First-principles data

r²SCAN run on Eu2HoTaO6 (P21/c) finished: average on-site IFC (Eu) = 112 N/m, average on-site IFC (Ho) = 253 N/m, average on-site IFC (Ta) = 437 N/m, average on-site IFC (O) = 170 N/m
r²SCAN run on SrAgF6 (R-3m) finished: average QTAIM atomic volume of Ag = 11.2 Å^3, average QTAIM atomic volume of Sr = 16.4 Å^3, average QTAIM atomic volume of F = 13.2 Å^3
r²SCAN run on Ca2Pd2Ga (Immm) finished: Ca 3d PDOS at EF (states/eV/Ca atom) = 0.27, Pd 4d PDOS at EF (states/eV/Pd atom) = 0.16, Ga 4s PDOS at EF (states/eV/Ga atom) = 0.040, Ga 4p PDOS at EF (states/eV/Ga atom) = 0.85
r²SCAN run on CsSrScF6 (Imma) finished: formation energy relative to the convex hull = 51 meV/atom, crystal binding energy relative to isolated atoms = 5.28 eV/atom, density ρ = 3.74 g/cm^3
r2SCAN+rVV10 with HSE06 band edges run on Sr2MgSb2 (Cmc21), Li on Sr's site, site 4a at 0 0.03 0, in the growth that favours it most finished: formation energy (charge +1, Fermi level at VBM) = 2.12 eV, formation energy (charge 0, Fermi level at VBM) = 1.47 eV, formation energy (charge -1, Fermi level at VBM) = 1.52 eV
r²SCAN run on Ba2CuSe3 (Immm) finished: lowest optical phonon frequency at Γ (imaginary shown as negative) = 52.11 cm⁻¹
HSE06 with spin–orbit coupling run on Zn2Al2S5 (P2_1), hole-type charge carriers finished: S (600 K, doping 1e+18 cm⁻³) = 692 uV/K, S (600 K, doping 1e+19 cm⁻³) = 494 uV/K, S (600 K, doping 1e+20 cm⁻³) = 300 uV/K, S (600 K, doping 1e+21 cm⁻³) = 135 uV/K
r²SCAN run on Nb4AuIn (Cmmm) finished: superconducting energy gap = 0.10 meV, London penetration depth λL = 47 nm, coherence length in the superconducting state = 780 nm, electronic specific heat coefficient γ including electron-phonon enhancement = 12 mJ/(K² mol of formula units), sum of the spin-up and spin-down DOS at the Fermi energy = 0.56 per eV per atom, plasma frequency = 5.1 eV